DFT results

compound  space group  method  optical absorption per unit volume of a small spherical particle in water between 400 and 700 nm [μm²/μm³]  optical absorption per unit volume of a small spherical particle in water between 700 and 1350 nm [μm²/μm³]
Ti5Ge3N  P6_3/mcm, no. 193  r2SCAN meta-GGA  12  5.0
RhTiSrP2  I-4m2, no. 119  r2SCAN meta-GGA  15  7.8
Cu9SrGe4  I4/mcm, no. 140  r2SCAN meta-GGA  16  3.5
Pt2Mg4LaSr  Amm2, no. 38  r2SCAN meta-GGA  23  6.1
Zn4Pd2Mg3  C2/m, no. 12  r2SCAN meta-GGA  18  2.9
Y6Ge2SbS3  C2/m, no. 12  r2SCAN meta-GGA  15  6.4
RuMg3Sc2  P4/mmm, no. 123  r2SCAN meta-GGA  17  3.7
Os2NbLu  P4/mmm, no. 123  r2SCAN meta-GGA  7.3  3.3
RhBaPF  P4/nmm, no. 129  r2SCAN meta-GGA  15  12
Pd2MnV  P4/mmm, no. 123  r2SCAN meta-GGA  9.8  4.3
SnRhSr  P4/nmm, no. 129  r2SCAN+rVV10  20  6.4
sodium zinc antimonide  P4/nmm, no. 129  r2SCAN meta-GGA  5.6  0.36
Ag2SnBi  Pbcm  r2SCAN+rVV10  13  2.2
Al3Pt4MgSr2  P-4m2, no. 115  r2SCAN meta-GGA  31  5.2
Ba2Zn3InGe4  P-4m2  r2SCAN meta-GGA  11  5.8
Nb2Rh3Pt  Cmmm  r2SCAN meta-GGA  7.7  2.9